DFT results

With r²SCAN, we obtain for Mo3Si on In2AsP(001) an interface energy of 1.28 J/m².
Calculations on ScNiSi on Ge(001) with r²SCAN yield an interface energy of 0.61 J/m².
Calculations on PtAl2 on β-Ga2O3(001) with r²SCAN yield an interface energy of -1.30 J/m².
With r²SCAN, we obtain for Ta2Ni on ZnSe(110) an interface energy of 1.02 J/m².
Calculations on Cr3Ge on SiGe(001) with r²SCAN yield an interface energy of 1.38 J/m².
With r²SCAN, we obtain for NiSi2 on BP(110) an interface energy of 1.43 J/m².
With r²SCAN, we obtain for MgCu2 on c-BN(110) an interface energy of 3.65 J/m².
With r²SCAN, we obtain for ZrC on Ge(110) an interface energy of 0.61 J/m².
With r²SCAN, we obtain for MoNi4 on InAs(110) an interface energy of 0.93 J/m².
With r²SCAN, we obtain for Ni2Si on Si(110), with segregated Mg an interface energy of 0.92 J/m².
With r²SCAN, we obtain for PdGa5 on Si(111) an interface energy of 0.41 J/m².
With r²SCAN, we obtain for YRh2 on BeTe(001) an interface energy of 0.00 J/m².
With r²SCAN, we obtain for Ca on BeTe(110) an interface energy of -3.48 J/m².
Calculations on ReO3 on GaN(10-10) with r²SCAN yield an interface energy of -1.13 J/m².
Calculations on NiAs on Ga2AsSb(110) with r²SCAN yield an interface energy of 0.415 J/m².
Calculations on Ru on c-BN(110) with r²SCAN yield an interface energy of 4.38 J/m².
With r²SCAN, we obtain for Au on InAlP2(110) an interface energy of 0.469 J/m².
With r²SCAN, we obtain for Rh on InAs(110) an interface energy of 0.26 J/m².
With r²SCAN, we obtain for OsO2 on AlGaSb2(001) an interface energy of -5.40 J/m².
Calculations on ZrGa2 on diamond(110) with r²SCAN yield an interface energy of 3.37 J/m².
With r²SCAN, we obtain for YZn on β-Ga2O3(-201) an interface energy of -5.32 J/m².
Calculations on Ti5Ge3 on Ge(001) with r²SCAN yield an interface energy of 0.961 J/m².
With r²SCAN, we obtain for Zr3Ir on AlGaN2(10-10) an interface energy of -0.32 J/m².
With r²SCAN, we obtain for Pt2Ge on 3C-SiC(001) an interface energy of 0.25 J/m².
With r²SCAN, we obtain for Er3Si5 on Si(110), with segregated Zr an interface energy of 0.07 J/m².
Calculations on TiP on SiGe(110) with r²SCAN yield an interface energy of 1.32 J/m².
Calculations on LaCu2 on ZnS(001) with r²SCAN yield an interface energy of -1.63 J/m².
Calculations on La2Sn5 on Si(110) with r²SCAN yield an interface energy of 0.55 J/m².
With r²SCAN, we obtain for MoRh3 on 4H-SiC(000-1) an interface energy of 0.28 J/m².
Calculations on Au2Ga on Ga2AsP(110) with r²SCAN yield an interface energy of 0.38 J/m².
Calculations on Li on AlGaAs2(110) with r²SCAN yield an interface energy of -2.39 J/m².
Calculations on WGe2 on Si(110) with r²SCAN yield an interface energy of 0.90 J/m².